DFT-r2SCAN predicts that Fe5Rh intermetallic [P4/mmm] has an energy above the ground-state hull of 0.0 meV per atom, a cohesive energy of 4.91 eV atom⁻¹, an electronic density of states at the Fermi level N(EF) of 0.47 per eV per atom, a γ_bare of 6.60 mJ/(mol K²) and a D_calc of 8.60 g/cm3.
DFT-r2SCAN gives Hf3Au2Zn4 intermetallic [C2/m] an energy above the ground-state hull of 30 meV per atom, a cohesive energy of 3.91 eV atom⁻¹, an electronic density of states at the Fermi level N(EF) of 0.63 per eV per atom, a γ_bare of 13.23 mJ/(mol K²), a D_calc of 12.86 g/cm3 and an E_form (SOC) of -0.400 eV atom⁻¹.
DFT-r2SCAN gives Hf2Zr2Ni2In5 [P2/m] an energy above the ground-state hull of 33 meV per atom, a cohesive energy of 4.56 eV atom⁻¹, an electronic density of states at the Fermi level N(EF) of 0.46 per eV per atom, a γ_bare of 12.1 mJ/(mol K²), a D_calc of 9.24 g/cm3 and an E_form (SOC) of -0.432 eV atom⁻¹.
DFT-r2SCAN predicts that YRhAu2 intermetallic [I4/mmm] has an energy above the ground-state hull of 20 meV per atom, a cohesive energy of 4.79 eV atom⁻¹, an electronic density of states at the Fermi level N(EF) of 0.28 per eV per atom, a γ_bare of 2.68 mJ/(mol K²), a D_calc of 13.39 g/cm3 and an E_form (SOC) of -0.700 eV atom⁻¹.
DFT-r2SCAN predicts that V2NiPt8 [Immm] has an energy above the ground-state hull of 81 meV per atom, a cohesive energy of 5.74 eV atom⁻¹, an electronic density of states at the Fermi level N(EF) of 0.51 per eV per atom, a γ_bare of 13.2 mJ/(mol K²), a D_calc of 17.46 g/cm3 and an E_form (SOC) of -0.321 eV atom⁻¹.
DFT-r2SCAN gives Sc2MgZr [P4/mmm] an energy above the ground-state hull of 0.0 meV per atom, a cohesive energy of 3.90 eV atom⁻¹, an electronic density of states at the Fermi level N(EF) of 0.96 per eV per atom, a γ_bare of 9.00 mJ/(mol K²) and a D_calc of 3.58 g/cm3.
DFT-r2SCAN predicts that MoCrNi2 [P4/mmm] has an energy above the ground-state hull of 104 meV per atom, a cohesive energy of 4.54 eV atom⁻¹, an electronic density of states at the Fermi level N(EF) of 0.54 per eV per atom, a γ_bare of 5.08 mJ/(mol K²) and a D_calc of 9.07 g/cm3.
DFT-r2SCAN gives the lanthanum cobalt iridium silicide La2CoIr3Si4 [P-4m2] an energy above the ground-state hull of 49 meV per atom, a cohesive energy of 6.22 eV atom⁻¹, an electronic density of states at the Fermi level N(EF) of 0.60 per eV per atom, a γ_bare of 14.2 mJ/(mol K²), a D_calc of 9.81 g/cm3 and an E_form (SOC) of -0.956 eV atom⁻¹.
DFT-r2SCAN predicts that the lanthanum magnesium tin silicide LaMg2SnSi [I4mm] has an energy above the ground-state hull of 56 meV per atom, a cohesive energy of 3.56 eV atom⁻¹, an electronic density of states at the Fermi level N(EF) of 0.49 per eV per atom, a γ_bare of 5.70 mJ/(mol K²), a D_calc of 4.60 g/cm3 and an E_form (SOC) of -0.503 eV atom⁻¹.
DFT-r2SCAN predicts that HfZrGeC [P-6m2] has an energy above the ground-state hull of 84 meV per atom, a cohesive energy of 6.78 eV atom⁻¹, an electronic density of states at the Fermi level N(EF) of 0.35 per eV per atom, a γ_bare of 3.28 mJ/(mol K²), a D_calc of 9.08 g/cm3 and an E_form (SOC) of -0.896 eV atom⁻¹.
DFT-r2SCAN predicts that the barium iridium oxide Ba2IrO4 [I4/mmm] has an energy above the ground-state hull of 14 meV per atom, a cohesive energy of 5.35 eV atom⁻¹, an electronic density of states at the Fermi level N(EF) of 0.38 per eV per atom, a γ_bare of 6.23 mJ/(mol K²), a D_calc of 8.20 g/cm3 and an E_form (SOC) of -2.150 eV atom⁻¹.
DFT-r2SCAN predicts that LaNiSn3 intermetallic [Pmn2_1] has an energy above the ground-state hull of 40 meV per atom, a cohesive energy of 4.22 eV atom⁻¹, an electronic density of states at the Fermi level N(EF) of 0.29 per eV per atom, a γ_bare of 3.45 mJ/(mol K²), a D_calc of 7.58 g/cm3 and an E_form (SOC) of -0.546 eV atom⁻¹.
DFT-r2SCAN gives Hf2Co2Ir2ZnIn [P-4m2] an energy above the ground-state hull of 38 meV per atom, a cohesive energy of 5.58 eV atom⁻¹, an electronic density of states at the Fermi level N(EF) of 0.26 per eV per atom, a γ_bare of 4.88 mJ/(mol K²), a D_calc of 13.92 g/cm3 and an E_form (SOC) of -0.546 eV atom⁻¹.
r2SCAN+rVV10 gives CsKAu2Te2 [P-3m1] an energy above the ground-state hull of 12 meV per atom, a cohesive energy of 3.14 eV atom⁻¹, an electronic density of states at the Fermi level N(EF) of 0.019 per eV per atom, a γ_bare of 0.30 mJ/(mol K²), a D_calc of 6.89 g/cm3 and an E_form (SOC) of -0.735 eV atom⁻¹.
DFT-r2SCAN predicts that MnPt12Al3 intermetallic [P4/mmm] has an energy above the ground-state hull of 17 meV per atom, a cohesive energy of 5.80 eV atom⁻¹, an electronic density of states at the Fermi level N(EF) of 0.74 per eV per atom, a γ_bare of 27.8 mJ/(mol K²), a D_calc of 17.4 g/cm3 and an E_form (SOC) of -0.638 eV atom⁻¹.
DFT-r2SCAN gives Zr2TiInO [P4/mmm] an energy above the ground-state hull of 88 meV per atom, a cohesive energy of 5.55 eV atom⁻¹, an electronic density of states at the Fermi level N(EF) of 0.57 per eV per atom, a γ_bare of 6.65 mJ/(mol K²) and a D_calc of 7.03 g/cm3.